Simulation summary

| Formula | Space group | Theory | Largest local moment [μ_B] | Volume magnetization μ_0M [T] | Modulus of the electron spin polarization P(E_F) [%] | Energy by which FM order is favored over the best competing order [meV per magnetic atom] |
|---|---|---|---|---|---|---|
| Al3USi | Cmmm, orthorhombic | r2SCAN | 2.01 | 0.00 | 0.0 | -94 |